Calculated properties

* Pr₅Si₂O₈(SeO₃)₃F in P1̄, no. 2, F-on-O antisite defect (F(O)), site 2i at 0.35 0.69 0.32, in the growth that favours it most: r2SCAN with HSE06 band edges (remark: further charges may be stable) formation energy at the VBM for charge state +1 -1.48 eV
* Bi4Ti3O12 in Aea2, Ti vacancy, site 4a at 0 0 0.46, in the growth that favours it most: r2SCAN with HSE06 band edges (remark: By its imaginary polar vibration the perfect crystal would distort at 0 K, and these numbers are for the undistorted form) formation energy at the VBM for charge state +2 3.27 eV, formation energy at the VBM for charge state 0 4.57 eV, formation energy at the VBM for charge state -4 9.10 eV
* ScGeSbO6 in P42nm, Si on Sb's site, in the growth that favours it most: r2SCAN with HSE06 band edges (remark: further charges may be stable) formation energy at the VBM for charge state +1 3.62 eV, formation energy at the VBM for charge state 0 3.02 eV, formation energy at the VBM for charge state -1 4.17 eV
* Ag₂BeSiS₄ in I4̄, no. 82, P on the Si site (P(Si)), in the growth that favours it most: r2SCAN with HSE06 band edges (remark: further charges may be stable) formation energy at the VBM for charge state +1 -0.47 eV, formation energy at the VBM for charge state 0 1.77 eV, formation energy at the VBM for charge state -1 3.85 eV, formation energy at the VBM for charge state -2 7.00 eV, formation energy at the VBM for charge state -3 10.27 eV